{"formula": "Al3PtNd2", "sg": "R-3m", "xc": "DFT (r2SCAN)", "remark": "4f moments left out", "total spin moment [μB/formula unit]": 0.00}
{"formula": "CrBiSr2O5", "sg": "Ima2", "xc": "DFT (r2SCAN)", "remark": "another spin order may be lower", "total spin moment [μB per formula unit]": 3.00}
{"formula": "MnAg2TeO6", "sg": "Imm2", "xc": "DFT-PBE", "net moment per formula unit [μB]": 0.00}
{"formula": "FeNa2Cl4", "sg": "Pbam", "xc": "r²SCAN+U", "total magnetic moment [μB per formula unit]": 0.00}
{"formula": "L21 AlNi2Sc", "xc": "DFT (r2SCAN)", "total magnetic moment per formula unit [μ_B]": 0.00}
{"formula": "FeNiB2", "sg": "Amm2", "xc": "DFT (LDA)", "remark": "other calculations of this phase find no net moment", "net magnetic moment [μB per formula unit]": 0.68}
{"formula": "CaNi2GaO6", "sg": "C2", "xc": "r²SCAN+rVV10", "remark": "the magnetic order is undecided", "net magnetic moment [μB per formula unit]": 1.0}
{"formula": "IrBi2Se5", "sg": "C2/m", "xc": "r²SCAN+rVV10", "magnetic moment per formula unit [μB]": 0.00}
{"formula": "PtIrNiV", "sg": "Pmmm", "xc": "DFT (r2SCAN)", "remark": "another spin order may be lower", "net magnetic moment [μB per formula unit]": 1.31}
{"formula": "Ta27Se8S4", "sg": "C2/m", "xc": "DFT (r2SCAN)", "magnetic moment [μB/formula unit]": 0.00}
{"formula": "YRhGa2", "sg": "Cmcm", "xc": "r²SCAN+rVV10", "total spin moment per formula unit [μB]": 0.00}
{"formula": "MoZrI2Br4", "sg": "C2/m", "xc": "r²SCAN+U", "magnetic moment per formula unit [μB]": 2.0}
{"formula": "HgRbGeF6", "sg": "P-1", "xc": "hybrid DFT (HSE06)", "magnetic moment [μB per formula unit]": 0.00}
{"formula": "Al5Sb3Te3", "sg": "Cm", "xc": "DFT (r2SCAN)", "total magnetic moment per formula unit [μB]": 0.00}
{"formula": "Pd4PtFeMn4", "sg": "P4mm", "xc": "DFT (r2SCAN)", "remark": "not the ground state", "magnetic moment per formula unit [μB]": 21.35}
{"formula": "CoAlNO", "sg": "Pmc21", "xc": "LAK", "remark": "not the ground state", "total spin moment per formula unit [μB]": 3.0}
{"formula": "SnVS4", "sg": "P3m1", "xc": "PBE+D3(BJ)", "remark": "another spin order may be lower", "magnetic moment [μB/formula unit]": 1.00}
{"formula": "CoLaO3", "sg": "P-1", "xc": "hybrid DFT (HSE06)", "magnetic moment [μB per formula unit]": 2.0}
{"formula": "Ta15C13", "sg": "R-3m", "xc": "DFT (r2SCAN)", "total spin moment [μB per formula unit]": 0.00}
{"formula": "RbMgCrBr6", "sg": "P312", "xc": "DFT (LDA)", "remark": "another spin order may be lower", "magnetic moment [μB/formula unit]": 3.00}
{"formula": "BeLi2GeTe4", "sg": "I-4", "xc": "r²SCAN+rVV10", "total spin moment [μB/formula unit]": 0.00}
{"formula": "C16H12CoN2O6", "sg": "P21/c", "xc": "r²SCAN+rVV10", "magnetic moment [μB per formula unit]": 3.00}
{"formula": "BeK2B2O5", "sg": "C2", "xc": "DFT (r2SCAN)", "total magnetic moment [μB/formula unit]": 0.00}
{"formula": "B4As3P", "sg": "Pmn21", "xc": "hybrid DFT (HSE06)", "total spin moment per formula unit [μB]": 0.00}